First-principles data

antifluorite rubidium monoxide [Fm$\bar{3}$m], holes
functional: r2SCAN+SOC
absolute Seebeck coefficient S(T = 300 K) at doping level N = 1e+18 cm⁻³: 831 uV/K
absolute Seebeck coefficient S(T = 300 K) at doping level N = 1e+19 cm⁻³: 632 uV/K
absolute Seebeck coefficient S(T = 300 K) at doping level N = 1e+20 cm⁻³: 435 uV/K
absolute Seebeck coefficient S(T = 300 K) at doping level N = 1e+21 cm⁻³: 243 uV/K

Cd3Te2Se [Cc], interstitial Se
functional: HSE06
ε(2+/+) − E$_v$: 0.07 eV
E$_c$ − ε(2+/+): 1.40 eV
ε(+/0) − E$_v$: 0.31 eV
donor ionization energy (+/0): 1.16 eV